DFT results

Q: What does r2SCAN+rVV10 give for Gd(NH2)3 in R-3c, No. 167?
A: The total spin moment is 0.00 μB/formula unit.

Task: estimate the r2SCAN+U result for the nickel titanium oxide NiTi2O5 in Cmcm, No. 63.
Answer: total spin moment 0.00 μB/formula unit

Task: estimate the HSE06+D3 result for BaPH in R3m.
Answer: total spin moment 0.00 μB/formula unit

Q: What does r²SCAN give for the iron aluminum germanide FeAl2Ge in Cmc21, No. 36?
A: The total spin moment is 0.00 μB/formula unit.

Q: What does r²SCAN give for NaLi7I8 in Fm-3m?
A: The total spin moment is 0.00 μB/formula unit.

Q: What does GGA-PBE give for intermetallic Ti2V3Ga3 in P63/mcm, No. 193 (remark: another spin order may be lower)?
A: The total spin moment is 0.86 μB/formula unit.

Task: estimate the r²SCAN result for the copper magnesium oxide Cu4MgO3 in Pmm2, No. 25 (remark: the magnetic order is undecided).
Answer: total spin moment 0.07 μB/formula unit

Q: What does r²SCAN give for ScRe2BC in Cmcm, No. 63?
A: The total spin moment is 0.00 μB/formula unit.

Q: What does revTPSS give for marcasite CrSb2 (remark: in its own antiferromagnetic order)?
A: The total spin moment is 0.00 μB/formula unit.

Q: What does r²SCAN give for intermetallic V5Mn2Ru in P4/mmm, No. 123?
A: The total spin moment is 0.65 μB/formula unit.

Task: estimate the r²SCAN result for the potassium copper palladium fluoride KCuPdF6 in Pmmm, No. 47.
Answer: total spin moment 0.00 μB/formula unit

Q: What does r2SCAN+D4 give for demicheleite-(I) (BiSI) in Pnma, No. 62?
A: The total spin moment is 0.00 μB/formula unit.

Q: What does r²SCAN give for DyMgB5O10 in P21/c (remark: 4f moments left out)?
A: The total spin moment is 0.00 μB/formula unit.

Task: estimate the r²SCAN result for the cadmium nickel indium oxide Cd3Ni2InO6 in C2/m, No. 12.
Answer: total spin moment 3.53 μB/formula unit

Q: What does r²SCAN give for the sodium copper fluoride NaCuF4 in P4/mbm, No. 127?
A: The total spin moment is 0.00 μB/formula unit.

Task: estimate the GGA-PBEsol result for intermetallic Zr2NiCo3 in R-3m, No. 166.
Answer: total spin moment 1.04 μB/formula unit

Task: estimate the r²SCAN result for the tantalum tungsten carbide TaW3C4 in P-6m2, No. 187.
Answer: total spin moment 0.00 μB/formula unit

Task: estimate the r²SCAN result for intermetallic Ti2CoNi in Amm2, No. 38.
Answer: total spin moment 0.00 μB/formula unit

Q: What does r²SCAN give for Ca2(O2)Cl2 in C2/m?
A: The total spin moment is 0.00 μB/formula unit.

Q: What does r²SCAN give for the gadolinium nickel arsenide Gd2Ni12As7 in P-6, No. 174?
A: The total spin moment is 0.11 μB/formula unit.

Q: What does r²SCAN give for the cobalt nickel silicide Co3NiSi8 in I4/mmm, No. 139?
A: The total spin moment is 0.00 μB/formula unit.

Q: What does HSE give for In2Ga4O9 in P-3c1?
A: The total spin moment is 0.00 μB/formula unit.

Task: estimate the HSEsol result for ZnAl2Sb2Te in Cm, No. 8.
Answer: total spin moment 0.00 μB/formula unit

Q: What does r²SCAN give for the erbium molybdenum boride ErMoB3 in P21/m, No. 11 (remark: 4f moments left out)?
A: The total spin moment is 0.00 μB/formula unit.